DFT results

hexagonal Ca2Mg3Zn (P63/mmc, No. 194) | DFT (r2SCAN) | nearest-neighbour Mg–Zn distance: 2.95 Å | nearest-neighbour Ca–Mg distance: 3.45 Å
rhombohedral Gd3InO6 (R-3, No. 148) | DFT (r2SCAN) | nearest-neighbour In–O distance: 2.17 Å | nearest-neighbour Gd–O distance: 2.25 Å
tetragonal Ti4RhAg (P4/mmm, No. 123) | DFT (r2SCAN) | nearest-neighbour Ti–Rh distance: 2.67 Å | dNN(Ti–Ti): 2.79 Å | nearest-neighbour Ti–Ag distance: 2.89 Å
monoclinic CsHgRuBr6 (C2, No. 5) | r²SCAN+rVV10 | nearest-neighbour Ru–Br distance: 2.47 Å | nearest-neighbour Hg–Br distance: 2.77 Å | nearest-neighbour Cs–Br distance: 3.52 Å
monoclinic BaIrSn (P21/c, No. 14) | DFT (r2SCAN) | nearest-neighbour Ir–Sn distance: 2.56 Å | nearest-neighbour Ba–Ir distance: 3.08 Å
hexagonal PdAs (P63/mmc, No. 194) | DFT (r2SCAN) | nearest-neighbour Pd–As distance: 2.60 Å
orthorhombic Sc3FeC4 (Immm, No. 71) | DFT (r2SCAN) | dNN(C–C): 1.45 Å | nearest-neighbour Fe–C distance: 2.08 Å | nearest-neighbour Sc–C distance: 2.36 Å
monoclinic K2TlAgCl6 (P21/c, No. 14) | r²SCAN+rVV10 | nearest-neighbour Tl–Cl distance: 2.60 Å | nearest-neighbour Ag–Cl distance: 2.65 Å | nearest-neighbour K–Cl distance: 3.12 Å